Computed values

When YRu2P2 (I4/mmm) is calculated with DFT (r2SCAN), the conventional cell volume is 155.5 Å³, the number of formula units Z is 2 and the volume per atom is 15.55 Å³.
We ran TPSS on YLuSi2O7 (C2) and found that its unit-cell volume (22 atoms) is 280.6 Å³ and its volume per atom is 12.75 Å³.
We ran hybrid DFT (HSE06) on SrAuZn2Sn (I4mm) and found that its volume of the conventional unit cell is 231.3 Å³, its number of atoms in the cell is 10 and its volume per atom is 23.13 Å³.
We ran r2SCAN+rVV10 on La4Y3ScSe8 (R-3m) and found that its cell volume V (hexagonal axes) is 1216 Å³, its number of formula units Z is 3 and its volume per atom is 25.33 Å³.
When Pb2AlTaO6 (Fm-3m) is calculated with hybrid DFT (HSE06), the cell volume is 481.5 Å³ and the number of atoms in the cell is 40.
When GeCu2O4 (I-42m) is calculated with PET-OMat-S (machine-learned potential), the cell volume V is 173.3 Å³ and the number of formula units Z is 2.
We ran LAK on hexagonal close-packed ruthenium metal and found that its volume of the unit cell is 28.12 Å³, its number of atoms in the cell is 2 and its volume per atom is 14.06 Å³.
When BaOsFeO6 (P312) is calculated with DFT (PBEsol) (remark: doubtful), the cell volume V (Z = 1) is 125.3 Å³ and the volume per atom is 13.92 Å³.